DFT results

[DFT-r2SCAN] Ag1 Rh1 Sc2 (No. 123): interband contribution to ε2 at 3 eV = 7.3, interband contribution to ε2 at 5 eV = 8.3
[DFT-r2SCAN] Ti1 Zn1 Zr2 (No. 123): net magnetization = 0.0 μB per atom
[DFT-r2SCAN] Co1 Ir1 Sb2 Zr2 (No. 6): conduction-band effective mass = 2.30 m0
[DFT-r2SCAN] HfZr2N3 (P-3m1): V/N = 12 Å^3/atom